Computed values

MoAgAsS in #160 by r2SCANh => unit-cell volume (hexagonal axes) 215.6 Å³, number of atoms in the cell 12
intermetallic Mn5Pb in #65 by PBEsol => unit-cell volume (Z = 2) 152.4 Å³
BaScLiSSe2 in #63 by HSE06 => unit-cell volume (Z = 4) 560.9 Å³
AlSbI6 in #12 by r2SCAN+rVV10 => unit-cell volume 1350 Å³, number of formula units Z 4, volume per atom 42.19 Å³
intermetallic Fe5Co in #65 by r2SCAN => unit-cell volume (Z = 2) 138.6 Å³
tin oxide (SnO2) in #181 by PBEsol+D3 => unit-cell volume (Z = 3) 201.9 Å³
Nb4AlC2 in P63/mmc by r2SCAN => unit-cell volume 201.0 Å³, number of atoms in the cell 14
Ge2MnTe4 in C2/m by MACE-MPA-0 (machine-learned potential) => unit-cell volume (Z = 2) 386.4 Å³, volume per atom 27.60 Å³
NbN in Fm-3m by PBE+rVV10L => unit-cell volume (8 atoms) 85.71 Å³
cesium rubidium cadmium phosphide (CsRbCd2P2) in #164 by TM => unit-cell volume (6 atoms) 182.6 Å³, volume per atom 30.44 Å³
Al4N2PAs in #121 by SG4 => unit-cell volume 240.4 Å³, number of atoms in the cell 16
titanium vanadium oxide (Ti2VO4) in #43 by r2SCAN+U => unit-cell volume 594.7 Å³, number of formula units Z 8
LiMg11HgAu5Al6O24 in #10 by r2SCAN+rVV10 => unit-cell volume 489.1 Å³, number of atoms in the cell 48
RuB in Immm by optB88-vdW => unit-cell volume (8 atoms) 83.88 Å³
palladium copper germanide (Pd4Cu3Ge) in #139 by r2SCAN => unit-cell volume 216.4 Å³, number of formula units Z 2, volume per atom 13.52 Å³
D023 ZrAl3 in I4/mmm by PBE => unit-cell volume (Z = 4) 279.5 Å³, volume per atom 17.47 Å³
CsH2I in #59 by r2SCAN+D3(BJ) => unit-cell volume 245.0 Å³, number of formula units Z 2
BaSrZrRuO6 in #47 by MACE-MPA-0 (machine-learned potential) => unit-cell volume 141.0 Å³, number of atoms in the cell 10
YSeBr in #59 by r2SCAN => unit-cell volume 193.6 Å³, number of atoms in the cell 6, volume per atom 32.27 Å³
YPbPTe in #123 by PBE => unit-cell volume 115.7 Å³, number of atoms in the cell 4
intermetallic Y4AuZn in #123 by r2SCAN+D3(BJ)+SOC => unit-cell volume (Z = 1) 157.9 Å³
silver gold telluride (Ag3AuTe2) in #214 by r2SCAN => unit-cell volume 1147 Å³, number of atoms in the cell 48
TiGeSi in F222 by PET-OMat-S (machine-learned potential) => unit-cell volume 364.0 Å³, number of formula units Z 8, volume per atom 15.17 Å³
cubic GeTe in Fm-3m by LDA => unit-cell volume 203.7 Å³, number of atoms in the cell 8